## LaMgInSe3 (Cmcm)
r2SCAN+rVV10 results
ΔE_hull: 161 meV per atom
crystal binding energy relative to isolated atoms: 4.22 eV per atom
calculated density: 4.83 g/cm^3

## Rb5ErHfMo6O24 (R-3c)
r²SCAN results
remark: 4f levels left out
ΔE_hull: 0.0 meV per atom
calculated density: 4.43 g/cm^3

## Na2LiP (P63/mmc)
r²SCAN results
ΔE_hull: 0.0 meV per atom
crystal binding energy relative to isolated atoms: 2.36 eV per atom
calculated density: 1.74 g/cm^3

## monoclinic C6H4Br2 (P21/c)
r2SCAN+rVV10 results
ΔE_hull: 175 meV per atom
crystal binding energy relative to isolated atoms: 4.85 eV per atom
calculated density: 2.47 g/cm^3

## triclinic ZnCuAg2Cl6 (P1)
r²SCAN results
ΔE_hull: 48 meV per atom
crystal binding energy relative to isolated atoms: 2.74 eV per atom
calculated density: 3.93 g/cm^3

## triclinic Ag3Cr(NH3)6(CN)6·2H2O (P-1)
r2SCAN+rVV10 results
ΔE_hull: 151 meV per atom
crystal binding energy relative to isolated atoms: 4.04 eV per atom
calculated density: 2.40 g/cm^3

## orthorhombic GaBa3S4Br (Pnma)
r2SCAN+rVV10 results
ΔE_hull: 0.0 meV per atom
crystal binding energy relative to isolated atoms: 4.74 eV per atom
calculated density: 4.54 g/cm^3

## rhombohedral SrTl2Se2 (R-3m)
r2SCAN+rVV10 results
ΔE_hull: 9 meV per atom
crystal binding energy relative to isolated atoms: 3.61 eV per atom
calculated density: 6.93 g/cm^3
formation energy E_f calculated with spin–orbit coupling (SOC): -1.159 eV per atom

## tetragonal CuYSe2 (P-421m)
r²SCAN results
ΔE_hull: 57 meV per atom
crystal binding energy relative to isolated atoms: 4.64 eV per atom
calculated density: 5.53 g/cm^3
lab value: CuYSe2 (trigonal, P-3): density 5.57 g/cm³ (X-ray)

## trigonal Re2PuBa3N8 (P-3m1)
r²SCAN results
ΔE_hull: 0.0 meV per atom
crystal binding energy relative to isolated atoms: 5.51 eV per atom
calculated density: 7.62 g/cm^3
formation energy E_f calculated with spin–orbit coupling (SOC): -1.027 eV per atom

## monoclinic NpInPb2Cl8 (P2/m)
r2SCAN+rVV10 results
ΔE_hull: 101 meV per atom
crystal binding energy relative to isolated atoms: 3.67 eV per atom
calculated density: 4.59 g/cm^3
formation energy E_f calculated with spin–orbit coupling (SOC): -1.575 eV per atom

## monoclinic Ba4AsO (Cm)
r2SCAN+rVV10 results
ΔE_hull: 91 meV per atom
crystal binding energy relative to isolated atoms: 3.90 eV per atom
calculated density: 3.97 g/cm^3